First-principles data

formula	space group	system	lab value	functional	result
monoclinic C₈H₈BrNO₂	P2₁	-	-	r2SCAN+SOC	valence-band spin splitting 3 meV; spin-orbit-induced spin splitting in the conduction band 0.00 meV
orthorhombic La₂Pd₂Al	Immm	-	-	r2SCAN	hyperbolic bandwidth 0.00 eV; mean interband ε″ (800–2500 nm) 38
monoclinic La₃RhC₄	C2/m	-	-	r2SCAN	ω_p 2.12 eV; Fermi-surface rms average of v_F 3.77 ×10⁵ m/s; product of resistivity and mean free path 44.2 ×10⁻¹⁶ Ω m²; min. plasma freq. 1.79 eV; maximum plasma energy ħω_p 2.60 eV; resistivity × MFP along the best axis 30.3 ×10⁻¹⁶ Ω m²
γ-copper monobromide	F4̄3m	-	C11 = 43.5 GPa, C12 = 34.9 GPa	PBEsol	orientation-averaged shear modulus G 12.8 GPa; E_iso 35.5 GPa; Poisson's ratio (polycrystalline average) 0.392; c11 64.2 GPa; c12 50.1 GPa; c13 50.1 GPa
tetragonal YPd₂Ge₂	I4/mmm	-	-	PBEsol+DMFT	max. long-lived d moment (PM state) 0.005 μ_B; largest instantaneous d-electron local moment 0.744 μ_B; ratio of the quasiparticle effective mass to the band mass 1.014
FePt2Ni	P4/mmm	Au substituting for Ni, 1 in 8	-	PBEsol+DMFT	max. long-lived d moment (PM state) 2.785 μ_B; largest instantaneous d-electron local moment 2.950 μ_B
triclinic In₂AlGaB₂N₆	P1	-	-	r2SCAN	hole conductivity effective mass (directional harmonic mean) 1.607 m0
tetragonal NaTlCl₄	I4₁/a	-	-	r2SCAN+rVV10	mean Bader effective charge Q_B of Na 0.90 e; mean Bader effective charge Q_B of Tl 1.37 e; mean Bader effective charge Q_B of Cl -0.57 e